Calculated properties

At the r2SCAN+U and HSE06 level, tetragonal Mg4VO5 (I4/m, No. 87) shows an electronic dielectric constant of 3.34, an ionic dielectric constant of 6.17, a refractive index n of 1.83, a n_max − n_min of 0.031, a R (below Eg) of 0.086 and an electronic polarizability of 9.94 Å³ per formula unit.

At the hybrid DFT (HSE06) level, orthorhombic CsCuUSe3 (Cmcm, No. 63) shows an electronic dielectric constant of 5.88, a refractive index n of 2.43, a n_max − n_min of 0.518, a R (below Eg) of 0.173 and an electronic polarizability of 25.7 Å³ per formula unit.

According to r2SCAN0, Sr3Ga4O9 (Cmm2) has an electronic dielectric constant of 3.00, a min ω_opt(Γ) of 56 cm⁻¹ and a maximum zone-center phonon frequency with LO-TO splitting of 806 cm⁻¹.

At the hybrid DFT (HSE06) level, trigonal RbAl(SO4)2 (P-3m1, No. 164) shows an electronic dielectric constant of 2.23, a refractive index n of 1.49, a n_max − n_min of 0.007, a R (below Eg) of 0.039 and an electronic polarizability of 12.0 Å³ per formula unit.

According to r2SCAN+U and HSE06, U2O(PO4)2 (Cmce) has an electronic dielectric constant of 3.04, an ionic dielectric constant of 6.29, a refractive index n of 1.74, a n_max − n_min of 0.099, a R (below Eg) of 0.073 and an electronic polarizability of 19.8 Å³ per formula unit.

At the r2SCAN and r2SCAN+rVV10 level, Cs2HgPdCl6 (I4/mmm) shows an electronic dielectric constant of 4.84, an ionic dielectric constant of 3.65, a refractive index n of 2.20, a n_max − n_min of 0.275, a R (below Eg) of 0.141 and an electronic polarizability of 38.7 Å³ per formula unit.

According to r2SCAN and r2SCAN+rVV10, monoclinic Na3NpO4(OH)2·6H2O (C2/c, No. 15) has an electronic dielectric constant of 2.57, a refractive index n of 1.60, a n_max − n_min of 0.090, a R (below Eg) of 0.054 and an electronic polarizability of 22.4 Å³ per formula unit.

At the hybrid DFT (HSE06) level, tetragonal Rb2UO4 (I4/mmm, No. 139) shows an electronic dielectric constant of 3.33, a refractive index n of 1.82, a n_max − n_min of 0.158, a R (below Eg) of 0.085 and an electronic polarizability of 13.8 Å³ per formula unit.

According to DFT (r2SCAN), tetragonal Ag3AsS4 (I-42m, No. 121) (remark: has imaginary modes) has an electronic dielectric constant of 8.03, a refractive index n of 2.83, a n_max − n_min of 0.052, a R (below Eg) of 0.229, an electronic polarizability of 30.4 Å³ per formula unit and a max. polar LO freq. of 381 cm⁻¹.

According to hybrid DFT (HSE06), trigonal AgTaF6 (P-31c, No. 163) has an electronic dielectric constant of 2.19, a refractive index n of 1.48, a n_max − n_min of 0.028, a R (below Eg) of 0.037 and an electronic polarizability of 8.85 Å³ per formula unit.

According to r2SCANh, tetragonal Bi2O3 (P-421c, No. 114) has an electronic dielectric constant of 5.36, a min ω_opt(Γ) of 31 cm⁻¹ and a maximum zone-center phonon frequency with LO-TO splitting of 669 cm⁻¹.

At the DFT (r2SCAN) level, zinc-blende CdTe (F-43m) (on the r2SCAN+rVV10 structure) shows an electronic dielectric constant of 7.49. In experiments on CdTe (F-43m), the electronic permittivity is 7.05 (300 K).

At the hybrid DFT (HSE06) level, monoclinic ScAlO3 (P21/m, No. 11) shows an electronic dielectric constant of 3.15, a refractive index n of 1.78, a n_max − n_min of 0.092, a R (below Eg) of 0.078 and an electronic polarizability of 5.91 Å³ per formula unit.

At the DFT (r2SCAN) level, LiAlSi4O10 petalite shows an electronic dielectric constant of 2.27, an ionic dielectric constant of 2.06, a refractive index n of 1.51, a n_max − n_min of 0.011, a R (below Eg) of 0.041 and an electronic polarizability of 15.2 Å³ per formula unit. In experiments on LiAlSi4O10 (P2/c), the refractive index is 1.51 (petalite, at 589 nm, mean index). In experiments on LiAlSi4O10 (petalite), the size of the birefringence is 0.014 (at 589 nm).

At the r2SCAN and r2SCAN+rVV10 level, orthorhombic KCu2TaSe4 (Ama2, No. 40) shows an electronic dielectric constant of 5.57, an ionic dielectric constant of 4.45, a refractive index n of 2.36, a n_max − n_min of 0.196, a R (below Eg) of 0.164 and an electronic polarizability of 29.2 Å³ per formula unit.

According to r2SCAN and r2SCAN+rVV10, Bi2ZnO4 (C2/m) (remark: has imaginary modes) has an electronic dielectric constant of 5.48, a refractive index n of 2.34, a n_max − n_min of 0.293, a R (below Eg) of 0.161, an electronic polarizability of 14.8 Å³ per formula unit and a max. polar LO freq. of 592 cm⁻¹.

According to hybrid DFT (HSE06), orthorhombic Ca2In2O5 (Ima2, No. 46) has an electronic dielectric constant of 3.67, a refractive index n of 1.92, a n_max − n_min of 0.014, a R (below Eg) of 0.099 and an electronic polarizability of 14.3 Å³ per formula unit.

At the hybrid DFT (HSE06) level, monoclinic Mn(H2SO4)2(HSO4)2 (P21/c, No. 14) shows an electronic dielectric constant of 2.35, a refractive index n of 1.53, a n_max − n_min of 0.072, a R (below Eg) of 0.044 and an electronic polarizability of 21.6 Å³ per formula unit.

At the DFT (r2SCAN) level, AlGeTe3 (R-3) shows an electronic dielectric constant of 10.76.

According to hybrid DFT (HSE06), monoclinic PdF2 (P21/c, No. 14) has an electronic dielectric constant of 3.37, a refractive index n of 1.84, a n_max − n_min of 0.379, a R (below Eg) of 0.087 and an electronic polarizability of 4.24 Å³ per formula unit.

According to DFT (r2SCAN), orthorhombic Na5MoO4N (Cmcm, No. 63) (remark: has imaginary modes) has an electronic dielectric constant of 3.09, a refractive index n of 1.76, a n_max − n_min of 0.014, a R (below Eg) of 0.076, an electronic polarizability of 14.7 Å³ per formula unit and a max. polar LO freq. of 987 cm⁻¹.